First-principles data

## Ba2Si (P63/mmc)
DFT (PBE) results
unit cell volume: 220.1 Å³
number of atoms in the cell: 6
volume per atom: 36.69 Å³

## AlSiCN (P3m1)
r2SCAN meta-GGA results
unit cell volume (Z = 1): 41.54 Å³

## niobium vanadium nitride NbVN₂ (Pmm2)
SevenNet-0 (machine-learned potential) results
cell volume V: 40.61 Å³
number of atoms in the cell: 4

## tantalum phosphide Ta₂P₃ (C2/m)
r2SCAN meta-GGA results
cell volume V (Z = 4): 352.4 Å³
volume per atom: 17.62 Å³